{"compound": "CuScS2", "space_group": "P3m1", "system": "point defect Sc_i", "method": "HSE06 hybrid DFT", "remark": "further charges may be stable", "trap level Et − Ev (+2/+3) [eV]": 0.99, "trap depth Ec − Et (+2/+3) [eV]": 0.90, "trap level Et − Ev (+1/+2) [eV]": 1.74, "trap depth Ec − Et (+1/+2) [eV]": 0.15}
{"compound": "Y6InAl", "space_group": "P4/mmm", "method": "r2SCAN meta-GGA", "lightness (L*)": 79, "CIELAB a* (+ red, − green)": 3, "CIELAB b*": 12, "metric chroma C*ab": 13}
{"compound": "Sc2CoAu", "space_group": "P4/mmm", "method": "r2SCAN meta-GGA", "absorption cross section per particle volume (C_abs/V) for a small sphere immersed in water, 400 to 700 nm [μm²/μm³]": 18, "absorption cross section per particle volume (C_abs/V) for a small sphere immersed in water, 700 to 1350 nm [μm²/μm³]": 8.8}
{"compound": "Au6Pd2Sn3Sb", "space_group": "Pmm2", "method": "PBEsol+DMFT", "long-time d-shell moment in the paramagnet (maximum over sites) [μB]": 0.023, "maximum instantaneous local moment of a d shell [μB]": 0.621, "quasiparticle mass enhancement 1/Z": 1.008}
{"compound": "K2OsBr6", "space_group": "C2/m", "method": "r2SCAN+rVV10", "calculated Eg (direct) [eV]": 0.41, "bandgap calculated with spin–orbit coupling (SOC) [eV]": 0.38}
{"compound": "YAl", "space_group": "Pm-3m", "method": "r2SCAN meta-GGA", "interband ε2 at 0.5 eV": 2.1, "interband ε2 at 0.75 eV": 8.0, "interband ε2 at 1 eV": 13, "interband ε2 at 1.25 eV": 27, "interband ε2 at 1.5 eV": 44, "interband ε2 at 2 eV": 31}
{"compound": "silver hexafluorotantalate (AgTaF6)", "space_group": "P42/mcm", "method": "DFT (PBEsol)", "remark": "without LO-TO splitting", "maximum zone-center phonon frequency (no LO-TO splitting) [cm⁻¹]": 676}
{"compound": "Tl2CuVCl6", "space_group": "P-3m1", "method": "r2SCAN+U+rVV10", "μ_Cu [μB]": -0.09, "μ_V [μB]": 1.80}
{"compound": "(11-20)-oriented VPdS2 surface", "space_group": "P-6m2", "system": "9.2 Å slab", "method": "r2SCAN meta-GGA", "E_vac − EF [eV]": 4.7}
{"compound": "WMo2S2Se4", "space_group": "Cm", "system": "+2.4% [010] uniaxial strain", "method": "r2SCAN+D3(BJ)", "lowest zone-centre optic mode frequency (negative when imaginary) [cm⁻¹]": 95.90}
{"compound": "N2H9InP2O8", "space_group": "Fdd2", "method": "r2SCAN meta-GGA", "energy above the convex hull [meV atom⁻¹]": 0.0, "cohesive energy [eV per atom]": 4.24, "volumetric mass density [g/cm³]": 2.89}
{"compound": "(20-1)-oriented Zr2Nb2C3 surface", "space_group": "C2/m", "system": "top layer Zr, then C", "method": "r2SCAN meta-GGA", "half the trace of the surface stress tensor (tensile positive) [N/m]": -1.3}
{"compound": "GeSn2S3Se3", "space_group": "R3", "method": "OFR2", "remark": "doubtful", "directional harmonic mean hole mass ⟨1/mh*⟩⁻¹ [m_0]": 0.598}
{"compound": "ThPaN3", "space_group": "Pnma", "method": "r2SCAN meta-GGA", "average Bader volume per Th atom [Å3]": 19.2, "average Bader volume per Pa atom [Å3]": 16.1, "average Bader volume per N atom [Å3]": 14.5}
{"compound": "Cu2ZnSnSe2Te2", "space_group": "Fmm2", "method": "HSE06 hybrid DFT", "cell volume per atom [Å3/atom]": 26}
{"compound": "BaGd2Se4", "space_group": "Pnma", "method": "r2SCAN+rVV10", "Js [T]": 0.20}
{"compound": "Ra2AgF8", "space_group": "Immm", "method": "r2SCAN shifted to the HSE06 gap", "refractive index along the a axis at 589 nm": 1.54, "refractive index for 589 nm light polarised parallel to the b-axis": 1.93, "refractive index along the c axis at 589 nm": 1.86}
{"compound": "V3CrSe8", "space_group": "R-3m", "system": "nanosheet, 1-layer", "method": "HSE06 hybrid DFT", "remark": "doubtful: the cells may be in different spin or electronic states, so their differences needn't come from the stated change", "density of states within about 0.2 eV of the Fermi energy [states/eV per atom]": 0.160, "spin polarisation in the vicinity of the Fermi level [%]": 41.87, "largest local spin magnetic moment μ_spin [μB]": 2.937}
{"compound": "Sb8Te3", "space_group": "R-3m", "method": "r2SCAN+D4", "cell volume per atom [Å3/atom]": 32}
{"compound": "AlPS2Se2", "space_group": "P1", "method": "evGW0@r2SCAN", "calculated band-gap energy [eV]": 3.1}
{"compound": "paraelectric antimony sulfoiodide", "space_group": "Pnma", "method": "rev-vdW-DF2", "elastic modulus C33 [GPa]": 29.7, "elastic modulus C44 [GPa]": 21.3}
{"compound": "Ge3Sb4O12", "space_group": "I-43d", "method": "HSE06 hybrid DFT", "calculated Eg (direct) [eV]": 4.83, "bandgap calculated with spin–orbit coupling (SOC) [eV]": 4.77, "calculated minimum vertical band gap in the presence of SOC [eV]": 4.79}
{"compound": "wurtzite boron phosphide", "space_group": "P63mc", "system": "+4.5% [1-100]/[11-20] shear strain", "method": "r2SCAN meta-GGA", "me* [m_0]": 0.31, "experiment": "unstrained BP (zincblende, F-43m): electron mass 0.67 m_e (300 K)"}
{"compound": "β-Ti3Au", "method": "r2SCAN meta-GGA", "maximum on-site magnetic moment [μB]": 0.28, "Js [T]": 0.00, "absolute spin polarisation at the Fermi level [%]": 0.00, "energy of the lowest non-ferromagnetic order relative to the ferromagnetic state [meV per magnetic atom]": -4}
{"compound": "BiSb3STe5", "space_group": "R3m", "method": "HSE06 hybrid DFT", "calculated band-gap energy [eV]": 0.6}
{"compound": "SiO2–GeO2–P2O5 glass (68.1 mol% SiO2, 27.2 mol% GeO2, 4.7 mol% P2O5)", "method": "r2SCAN+rVV10", "remark": "a learned potential made the glass", "gravimetric density [g/cm³]": 2.640, "elastic modulus [GPa]": 62.298, "average cation CN": 4.041, "avg. bond length [angstrom]": 1.647, "formation energy [eV per atom]": -2.568}
{"compound": "F-43m CdTe(110) on P-3m1 Pr2O2Se(01-11)", "method": "r2SCAN+rVV10 with HSE06 band edges", "remark": "4f levels left out", "valence band lineup (film measured from the substrate) [eV]": 0.57, "conduction band lineup (film measured from the substrate) [eV]": -1.14}
{"compound": "Be2STe", "space_group": "I-42d", "system": "+1.2% biaxial strain in the (001) plane", "method": "GAM", "E_strain [meV atom⁻¹]": 1.907, "mean in-plane normal stress in the tension-positive convention [GPa]": 1.432}
{"compound": "Sr2Au4InGa3", "space_group": "P-4m2", "method": "r2SCAN meta-GGA", "absorption cross section per particle volume (C_abs/V) for a small sphere immersed in water, 400 to 700 nm [μm²/μm³]": 26, "absorption cross section per particle volume (C_abs/V) for a small sphere immersed in water, 700 to 1350 nm [μm²/μm³]": 4.8}
{"compound": "Ca2PbS3", "space_group": "Cmcm", "method": "a fit to the RPA's screening (on r2SCAN's bands)", "reciprocal screening length [Å⁻¹]": 1.23}
{"compound": "NbOIBrCl", "space_group": "C2", "method": "r2SCAN meta-GGA", "band gap Eg neglecting spin-orbit coupling (r2SCAN) [eV]": 1.54}
{"compound": "(10-11)-oriented CaCu5-type SrPt5 surface", "system": "top layer a half-occupied layer of Pt, then Pt and SrPt2", "method": "r2SCAN meta-GGA", "half the trace of the surface stress tensor (tensile positive) [N/m]": 1.3}